Computed values

Crystal & Space group & Theory & Result \\
\hline
NbCuSi & #62 & r²SCAN & unit cell volume (Z = 4) 167.2 Å³; volume per atom 13.93 Å³ \\
CrTc & #221 & r²SCAN & unit cell volume 26.24 Å³; number of atoms in the cell 2 \\
BaNiO₂ & Cmcm & r2SCAN+rVV10 & unit cell volume 246.9 Å³; number of formula units Z 4 \\
MgAcSnBr & #166 & r2SCAN+D3(BJ) & unit cell volume (hexagonal axes, 24 atoms) 787.0 Å³ \\